Computed values

[DFT (r2SCAN)] ScIn2AlO6 (R3): K0 = 189 GPa
[PET-OMat-S (machine-learned potential)] Sc3As2Te (P63/mmc): K0 = 75 GPa
[DFT (r2SCAN)] SrCaGe2 (Pmc21): K0 = 46 GPa
[r2SCAN+rVV10] RbDy₂Cl₇ (Pnma, no. 62): K0 = 24 GPa
[r2SCAN+rVV10] Sn2Sb2Te5 (P-3m1): K0 = 36 GPa
[PET-OMat-S (machine-learned potential)] Mg₃Pd₃In (R-3m, no. 166): K0 = 81 GPa
[r2SCAN+rVV10] MgCN₂ (magnesium cyanamide) (I-42d, no. 122): K0 = 60 GPa
[DFT (r2SCAN)] Ca₂MgAg₅ (I4/mmm, no. 139): K0 = 56 GPa